According to PET-OMAD-S (machine-learned potential), Hf$_3$Ge$_2$ [P4/mbm] has a conventional cell volume of 183.7 Å³ and a number of atoms in the cell of 10. According to DFT (r2SCAN), Hf$_2$Ru$_3$Sn [P4/mmm] has a conventional cell volume of 100.2 Å³ and a number of atoms in the cell of 6.